DFT results

monoclinic NaBiSi2O6 [C2/c]; r2SCAN; electron effective mass: 1.00 m_e
rhombohedral NaSmS2 (sodium samarium sulfide) [R-3m], hole carriers; HSE06; largest ratio of power factor to scattering time at 300 K: 20 ×10¹⁰ W/(m K² s); largest ratio of power factor to scattering time at 600 K: 48 ×10¹⁰ W/(m K² s); largest ratio of power factor to scattering time at 900 K: 73 ×10¹⁰ W/(m K² s)
orthorhombic Co6InN3 (cobalt indium nitride) [Pmm2]; r2SCAN; E_form: 0.1 eV per atom
orthorhombic Sr-Mg-Pd compound SrMg5Pd [Cmcm]; r2SCAN; theoretical band-gap energy: 0.0 eV
6H-perovskite Ba3MgRu2O9, (0001) slab, half a layer of Mg termination above 3 O, from the bulk band edges; r2SCAN; E_vac − E_CBM: 2.6 eV
tetragonal La2CuAu3Ge4 (lanthanum copper gold germanide) [P-4m2]; r2SCAN; ρ × λ (worst axis): 31.9 ×10⁻¹⁶ Ω m²
a-HfSiO4–GaSi interface; r2SCAN with HSE06 band edges (remark: a learned potential made the glass; doubtful); Schottky barrier height for holes: 4.599 eV
δ-Cr, at 300 K; r2SCAN; cubic anharmonic force as a percentage of the harmonic force at classical thermal displacements: 9; four-phonon percentage of the total scattering rate of heat-carrying phonons: 8; tunnelling contribution as a percentage of thermal conductivity: 1